Calculated properties

monoclinic Fe2O2(TeO3) (space group P21/c, no. 14) (at a temperature of 600 K) was studied in r2SCAN+U, where its force from third-order IFCs as % of that from second-order IFCs at classical thermal displacements equals 22, its four-phonon scattering as a percentage of all scattering of heat-carrying phonons equals 7 and its tunnelling contribution as a percentage of thermal conductivity equals 29.

cubic Ca3AsCl3 (space group Pm-3m, no. 221) (at a temperature of 600 K) was studied in r2SCAN+rVV10, where its force from third-order IFCs as % of that from second-order IFCs at classical thermal displacements equals 26, its four-phonon scattering as a percentage of all scattering of heat-carrying phonons equals 36 and its tunnelling contribution as a percentage of thermal conductivity equals 15.

Within DFT-r2SCAN, rhombohedral Sc6IrO12 (space group R-3, no. 148) (at a temperature of 300 K) is found to have a force from third-order IFCs as % of that from second-order IFCs at classical thermal displacements of 15, a four-phonon scattering as a percentage of all scattering of heat-carrying phonons of 15 and a tunnelling contribution as a percentage of thermal conductivity of 12.

orthorhombic Mg2VO3 (space group Immm, no. 71) (at a temperature of 600 K) was studied in r2SCAN+U, where its force from third-order IFCs as % of that from second-order IFCs at classical thermal displacements equals 20, its four-phonon scattering as a percentage of all scattering of heat-carrying phonons equals 13 and its tunnelling contribution as a percentage of thermal conductivity equals 3.